Simulation summary

NbCs<sub>3</sub>S<sub>4</sub> [Pnma, #62] (species: NbS3 S, start: crystal) was studied in r²SCAN+rVV10, where its energy given off on taking up solid NbS3 equals 0.08 eV per formula unit of NbS₃, its mass that the first step takes up as NbS3 equals 54.9 %, its energy given off on taking up solid S equals 0.05 eV per S atom and its mass that the first step takes up as S equals 27.2 %.